First-principles data

r2SCAN+U predicts that SrFe2(P2O7)2 [P-1, No. 2] (remark: without LO-TO splitting) has a highest Γ-point phonon frequency of 1233 cm⁻¹.

DFT-r2SCAN predicts that Nb3Si(PO4)6 [R3, No. 146] (remark: has imaginary modes; without LO-TO splitting) has a highest Γ-point phonon frequency of 1312 cm⁻¹.